DFT results

We ran DFT (PBE) on Ta2V2C3N (Fmm2, #42) and found that its unit cell volume is 331.7 Å³ and its number of formula units Z is 4.